| compound | symmetry | system | theory | remark | result | lab value |
|---|---|---|---|---|---|---|
| Sb3Se4 | #12 | - | r2SCAN+rVV10 | - | C_abs/V of a small sphere in water (400–700 nm) 8.3 μm²/μm³; C_abs/V of a small sphere in water (700–1350 nm) 1.5 μm²/μm³ | - |
| Sr2CrNpO6 | #87 | - | r2SCAN+U | - | shortest Cr–O distance 1.99 Å; shortest Np–O distance 2.10 Å; shortest Sr–O distance 2.62 Å | - |
| C5A3 (Ca5Al6O14) | - | - | hybrid DFT (HSE06) | - | electronic contribution to the dielectric constant 2.81; refractive index (RI) 1.68; birefringence δ 0.005; sub-bandgap reflectance 0.064; electronic polarizability 28.5 Å³ per formula unit | - |
| Zr2TaC3 | #139 | - | DFT (r2SCAN) | - | cell volume per atom 12 A^3/atom | - |
| LuMn2Sn2 | #139 | (100) plane strained biaxially by -4.5% | HISS | not the ground state | magnetization M 0.0 μB/atom | - |
| orthorhombic IrSi (011) | - | terminated by Si over Ir | DFT (r2SCAN) | - | outward displacement of the outermost Si atoms relative to the slab centre -0.30 Å | - |
| CuCo4InSe8 | #216 | - | DFT (r2SCAN) | - | maximum e_33 over all directions 0.24 C/m²; maximum longitudinal piezoelectric coefficient d_33* 2.3 pC/N; max. piezo charge constant d (shear mode) 3.9 pC/N; magnitude of the hydrostatic piezoelectric strain constant 0.0 pC/N; maximum g_33 over all directions 14.4 mV m/N; maximum piezoelectric coupling k² for the thickness mode 0.2 % | - |
| ZnPo | #216 | - | r2SCAN + SOC | The undoped crystal's own electrons and holes change the coefficient by 10 μV/K or more up to 10¹⁹ per cm³ at 300 K, up to 10¹⁹ at 600 K and up to 10²⁰ at 900 K, and the second set's often at heavier doping and lower temperature too. Those values, of which some even have their sign reversed, hang on the gap, and on giving electrons and holes the same relaxation time. r2SCAN can close a real gap. HSE06 gives these bands no gap | Seebeck coefficient S of the undoped material at 300 K -63 μV/K; Seebeck coefficient S of the undoped material at 600 K -56 μV/K; Seebeck coefficient S of the undoped material at 900 K -55 μV/K | - |
| Si-Al-O-N glass (cation ratio Si:Al = 71:29, N/(N+O) = 0.65) | - | - | DFT (r2SCAN) | a learned potential made the glass | zero-frequency dielectric constant 7.913 | - |
| BaTeF | #12 | - | r2SCAN+rVV10 | without LO-TO splitting | top zone-centre optical mode 230 cm^-1 | - |
| Ga3Se3S | R-3m | - | DFT (LDA) | - | cell volume per atom 21 A^3/atom | - |
| K2SrP4O12 (213) | #82 | - | DFT (r2SCAN) | - | surface energy 0.4 J/m^2 | - |
| Be2(AsO4)(OH)·2H2O | #14 | - | r2SCAN+rVV10 | - | principal component of the electric field gradient at the arsenic site 2.03 ×10²¹ V/m²; η_Q(As) 0.69; magnitude of the As quadrupole coupling constant 15.3 MHz; highest zero-field quadrupole resonance frequency of the As nuclei 8.23 MHz | - |
| Pa(SeO3)2F | C2/c | - | r2SCAN + SOC | - | r²SCAN bandgap including SOC 2.88 eV | - |
| Y2Se2S | #63 | - | GW (G0W0 from r2SCAN) | - | computed min. direct gap 2.26 eV; VBM quasiparticle weight Z 0.78; quasiparticle renormalization factor Z at the CBM 0.79; computed energy gap including spin-orbit interaction 1.76 eV; computed E_g^dir (with SOC) 2.25 eV | - |
| ScTi5Fe6 | #71 | - | DFT (r2SCAN) | - | Sc 3d electron count per atom (filled states) 2.1; occupied Sc 3d band centre relative to E_F -2.00 eV; Ti 3d electron count per atom (filled states) 2.9; occupied Ti 3d band centre relative to E_F -2.08 eV; Fe 3d electron count per atom (filled states) 7.0; occupied Fe 3d band centre relative to E_F -1.64 eV | - |
| Na8SnSi6O18 | #166 | - | DFT (r2SCAN) | - | n-type DOS effective mass 0.50 m0; effective density of states for electrons at T = 300 K 8.8e+18 cm^-3; energy of the next conduction band above the lowest one 1.43 eV; hole effective mass 10 m0; hole DOS effective mass 17 m0; N_v at 300 K 1.7e+21 cm^-3 | - |
| C8H11N3O4Zn | P-1 | - | r2SCAN+rVV10 | - | hull distance 135 meV/atom; E_coh per atom 4.71 eV atom⁻¹; mass density 1.86 g/cm³ | - |
| Be2Ge2As3P | #5 | conduction-band electrons | r2SCAN + SOC | The undoped crystal's own electrons and holes change the coefficient by 10 μV/K or more up to 10¹⁸ per cm³ at 900 K, and the second set's often at heavier doping and lower temperature too. Those values hang on the gap, and on giving electrons and holes the same relaxation time. r2SCAN usually makes a gap too narrow. HSE06 gives these bands a gap of 1.24 eV | peak thermoelectric power factor per relaxation time at 300 K 6.4 ×10¹⁰ W/(m K² s); peak thermoelectric power factor per relaxation time at 600 K 29 ×10¹⁰ W/(m K² s); peak thermoelectric power factor per relaxation time at 900 K 67 ×10¹⁰ W/(m K² s) | - |
| Hf3TaAs | #221 | - | MACE-MPA-0 (machine-learned potential) | - | formation energy per atom 0.4 eV atom⁻¹ | - |
| Ga2AlP3 | #156 | - | CHGNet 0.3.0 (machine-learned potential) | - | cell volume per atom 21 A^3/atom | - |
| 2H-Ag (10-10) | - | terminated by Ag over Ag | DFT (r2SCAN) | - | vacuum work function 4.4 eV | Ag (Fm-3m): work function = 4.52 eV |
| Ruddlesden–Popper Li2SrTa2O7 | #139 | - | DFT (r2SCAN) | - | modulus of rigidity (G) 86 GPa; tensile modulus 209 GPa | - |
| Ca6Sn2ON | #225 | - | DFT (r2SCAN) | metallic, and in good metals electrons carry most of the heat | electronic thermal conductivity LσT at 300 K (Wiedemann–Franz) 20 W m-1 K-1; B/G 1.54; compressional wave velocity 5.47 km s⁻¹; speed of sound (transverse waves) 3.22 km s⁻¹; Debye velocity 3.57 km s⁻¹; Debye characteristic temperature 375 K; minimum lattice thermal conductivity 0.82 W m-1 K-1 | - |